[r2SCAN with spin–orbit coupling] MgCdS2 [Cm], conduction electrons: highest power factor over relaxation time (300 K) = 2.0 ×10¹⁰ W/(m K² s), highest power factor over relaxation time (600 K) = 5.4 ×10¹⁰ W/(m K² s), highest power factor over relaxation time (900 K) = 9.7 ×10¹⁰ W/(m K² s)
[r2SCAN+rVV10] aluminium oxide hydroxide (AlO(OH)) [Cmc21]: hole mass (along a) = 0.58 m_e, hole mass (along c) = 1.4 m_e
[hybrid DFT (HSE06)] Ba2Mg(BO3)2 [R-3m], O interstitial (O_i) (remark: further charges may be stable): transition level above valence band (0/-2) = 2.12 eV, transition level below conduction band (0/-2) = 4.49 eV
[MS-PBEl] BaLaAlO4 [I4mm] (remark: doubtful: it includes the strain energy of another functional's geometry): formation energy = -3.05 eV per atom